Simulation summary

| Formula | Space group | Case | Functional | Wavenumber of the lowest-lying optical phonon at the Brillouin zone centre (negative if imaginary) [cm-1] |
|---|---|---|---|---|
| FeSi-type RuSi | P213 | -1% uniaxial strain along [110] | HSE06 | 178.2 |
| PtPdCd | C2/m | - | r2SCAN | 83.67 |